Computed values

| Crystal | Space group | System | Theory | Remark | Result |
|---|---|---|---|---|---|
| PtSi₃P₂ | P1 | hole self-trapping | DFT-r2SCAN | no self-trapped carrier was found | self-trapping energy 0.00 eV |
| CaZrV2O8 | I-4m2 | self-trapped electron | DFT-r2SCAN | - | self-trapping energy 0.11 eV; depth of the level below the bottom of the conduction band 0.95 eV; strain energy of the distorted lattice 0.84 eV |
| CaHAsO4·H2O | Pbcn | self-trapped hole | r²SCAN+rVV10 | - | self-trapping energy 1.53 eV; height of the level above the top of the valence band 3.90 eV; strain energy of the distorted lattice 2.37 eV; barrier height for site-to-site hopping 0.87 eV |